Computed values

crystal  space group  system  method  result
YTe3Se  P4/nmm  -  vdW-DF3-opt2  volumetric mass density 6.08 g/cm^3; electronic DOS g(E_F) 0.28 per eV per atom
GeSi₄C  Imm2, no. 44  uniaxially strained by +2.4% along [010]  GFN1-xTB (tight binding)  strain energy 4.765 meV/atom; axial stress under uniaxial loading (tensile positive) 3.427 GPa
Ta₂VB₆  P6/mmm, no. 191  -  r2SCAN meta-GGA  V local moment 1.11 μ_B
Ca2TiSnPN3  Pm  +1.2% biaxial strain in the (001) plane  HSE06 hybrid DFT  calculated lowest direct band-gap energy E_dir 0.943 eV; strain energy 2.512 meV/atom; half-trace of the in-plane stress tensor (compression negative) 2.372 GPa
La₂Ni₂Te  P6̄m2, no. 187  -  r²SCAN+rVV10  mean atoms-in-molecules (AIM) charge on La 1.48 e; mean atoms-in-molecules (AIM) charge on Ni -0.86 e; mean atoms-in-molecules (AIM) charge on Te -1.25 e
YCrTeO₆  P3̄1c, no. 163  -  r²SCAN+U  r.m.s. amplitude of thermal vibration of Y along the c-axis at T = 298 K 0.060 Å; rms displacement of Y perpendicular to c at 298 K 0.070 Å; r.m.s. amplitude of thermal vibration of Cr along the c-axis at T = 298 K 0.067 Å; rms displacement of Cr perpendicular to c at 298 K 0.054 Å; r.m.s. amplitude of thermal vibration of Te along the c-axis at T = 298 K 0.059 Å; rms displacement of Te perpendicular to c at 298 K 0.051 Å
AlVO₃  R3̄, no. 148  -  r²SCAN+U+rVV10  formation energy per atom -2.94 eV per atom
UCo₃  R3̄m, no. 166  -  r2SCAN meta-GGA  atomic volume 13.8 Å³/atom